First-principles data

La3Cu2Al2 [#71] by r2SCAN -> distance to the convex hull 79 meV per atom, E_coh 4.09 eV per atom, Fermi-level density of states 0.70 per eV per atom, unrenormalized Sommerfeld coefficient γ0 11.55 mJ/(mol K²), calculated density 5.69 g/cm^3
PrGa2 [#191] by r2SCAN -> distance to the convex hull 0.0 meV per atom, Fermi-level density of states 0.41 per eV per atom, unrenormalized Sommerfeld coefficient γ0 2.91 mJ/(mol K²), calculated density 6.77 g/cm^3
Sr2Ca17 [#166] by r2SCAN -> distance to the convex hull 99 meV per atom, E_coh 1.96 eV per atom, Fermi-level density of states 1.14 per eV per atom, unrenormalized Sommerfeld coefficient γ0 51.3 mJ/(mol K²), calculated density 1.58 g/cm^3
Ca2Mg3Zn4 [#64] by r2SCAN -> distance to the convex hull 61 meV per atom, E_coh 1.84 eV per atom, Fermi-level density of states 0.44 per eV per atom, unrenormalized Sommerfeld coefficient γ0 9.27 mJ/(mol K²), calculated density 3.54 g/cm^3